β-Ga2O3 (space group C2/m), F on O's site by HSE06 (remark: shallow levels aren't counted) => only stable charge 1 e
2H-MoS2, P dopant on a S site neighboring a Se dopant on a S site by HSE06 (remark: P_S–Se_S(-1) has its parts in two layers; shallow levels aren't counted) => only stable charge -1 e
romarchite (SnO), F dopant on an O site neighboring a Na dopant on a Sn site by HSE06 (remark: shallow levels aren't counted) => only stable charge 0 e